r²SCAN run on intermetallic Ti₃Co₂Cu (space group P4/mmm, tetragonal), -1.5% biaxial strain in the (001) plane finished: lowest ω_opt(Γ) (< 0 if imaginary) = 113.0 cm⁻¹
GGA-PBEsol run on Hf2RuAl3 (space group P63/mmc) finished: lowest ω_opt(Γ) (< 0 if imaginary) = 73.93 cm⁻¹
HSE run on Cd₃PClI₂ (space group Pm, monoclinic) finished: lowest ω_opt(Γ) (< 0 if imaginary) = 25.16 cm⁻¹
DFT-LDA run on intermetallic CaZnSn (space group P6₃mc, hexagonal), at 1 GPa finished: lowest ω_opt(Γ) (< 0 if imaginary) = 94.39 cm⁻¹
r²SCAN run on BeCdGe₂As₄ (space group I-4, tetragonal) finished: lowest ω_opt(Γ) (< 0 if imaginary) = 70.87 cm⁻¹
GGA-PBEsol run on rock-salt CaO (space group Fm-3m), +1.6% uniaxial strain along [110], other dimensions held finished: lowest ω_opt(Γ) (< 0 if imaginary) = 256.8 cm⁻¹, mean electronic dielectric constant ε_∞ = 3.846, static refractive index n(0) averaged over directions = 1.961; vs observed: unstrained CaO (Fm-3m): electronic permittivity = 3.28 (square of refractive index), refractive index = 1.83 (at 589.3 nm, 293 K)
PET-OMat-S+D3(BJ) (machine-learned potential) run on magnesium cadmium mercury telluride (Mg₂CdHg₄Te₇) (space group R3m, rhombohedral) finished: lowest ω_opt(Γ) (< 0 if imaginary) = 12.62 cm⁻¹
MACE-MPA-0 (machine-learned potential) run on Ga₇PBi₆ (space group I-4m2, tetragonal) finished: lowest ω_opt(Γ) (< 0 if imaginary) = 26.03 cm⁻¹
HISS run on RbYSTe (space group R3m, rhombohedral), on the lattice of CsYSTe finished: lowest ω_opt(Γ) (< 0 if imaginary) = 54.45 cm⁻¹
HSE run on vanadium selenide (V₂Se₃) (space group R-3c, rhombohedral) (remark: not the ground state; doubtful) finished: lowest ω_opt(Γ) (< 0 if imaginary) = 63.66 cm⁻¹
MACE-MPA-0 (machine-learned potential) run on CuAgZnSiSTe₃ (space group P1, triclinic), -0.8% biaxial strain in the (001) plane finished: lowest ω_opt(Γ) (< 0 if imaginary) = 45.21 cm⁻¹
r²SCAN run on lanthanum titanium oxide (La₄Ti₃O₁₂) (space group R-3, rhombohedral), +1.2% biaxial strain in the (11-20) plane finished: lowest ω_opt(Γ) (< 0 if imaginary) = 73.92 cm⁻¹, mean electronic dielectric constant ε_∞ = 5.474, static refractive index n(0) averaged over directions = 2.340
r²SCAN run on Mg3Pd6Ag2Au (space group C2/m), -0.8% biaxial strain in the (001) plane finished: lowest ω_opt(Γ) (< 0 if imaginary) = 50.18 cm⁻¹
GGA-PBEsol run on In₂Ga₃N₄Sb (space group R3m, rhombohedral) finished: lowest ω_opt(Γ) (< 0 if imaginary) = 26.83 cm⁻¹
PET-MAD-S 1.6 (machine-learned potential) run on bismuth niobium oxide (BiNbO₄) (space group C2/c, monoclinic) finished: lowest ω_opt(Γ) (< 0 if imaginary) = 68.63 cm⁻¹, lattice thermal conductivity (κ_xx + κ_yy + κ_zz)/3 at room temperature = 1.395 W/mK, isotopically pure lattice thermal conductivity κ_pure at room temperature, averaged over x, y and z = 1.395 W/mK
PET-MAD-S 1.6 (machine-learned potential) run on cobalt silicide (Co₃Si) (space group P6₃/mmc, hexagonal), +3% biaxial strain in the (10-10) plane, other dimensions held finished: lowest ω_opt(Γ) (< 0 if imaginary) = 41.17 cm⁻¹
PET-OMat-S (machine-learned potential) run on intermetallic MoAu₃Zn₂ (space group P4/mmm, tetragonal) finished: lowest ω_opt(Γ) (< 0 if imaginary) = 39.79 cm⁻¹
PET-MAD-S 1.6+D3(BJ) (machine-learned potential) run on hafnium zirconium rhodium arsenide (HfZrRh₂As₂) (space group R3m, rhombohedral) finished: lowest ω_opt(Γ) (< 0 if imaginary) = 80.08 cm⁻¹
r²SCAN run on Zn₂PBr (space group I-42d, tetragonal), -1% uniaxial strain along [001] finished: lowest ω_opt(Γ) (< 0 if imaginary) = 42.46 cm⁻¹, mean electronic dielectric constant ε_∞ = 5.823, static refractive index n(0) averaged over directions = 2.413, birefringence n_∥ − n_⊥ relative to the optic axis = 0.030
GGA-PBEsol run on yttrium aluminum indium nitride (Y₃Al₂InN₆) (space group C2/m, monoclinic) finished: lowest ω_opt(Γ) (< 0 if imaginary) = -307.6 cm⁻¹, mean electronic dielectric constant ε_∞ = 8.547, static refractive index n(0) averaged over directions = 2.924
HSE run on CdGa2Te2Se2 (space group C2) finished: lowest ω_opt(Γ) (< 0 if imaginary) = 53.96 cm⁻¹
PET-OMat-S (machine-learned potential) run on ordered Zr₄Al₀.₅In₀.₅ (space group P4/m, tetragonal) finished: lowest ω_opt(Γ) (< 0 if imaginary) = 85.78 cm⁻¹
MACE-MPA-0 (machine-learned potential) run on intermetallic YPt₂Al₃ (space group P6/mmm, hexagonal) finished: lowest ω_opt(Γ) (< 0 if imaginary) = 86.41 cm⁻¹
rVV10 run on beta-tetrathiafulvalene (C₆H₄S₄), at 1 GPa finished: lowest ω_opt(Γ) (< 0 if imaginary) = 30.01 cm⁻¹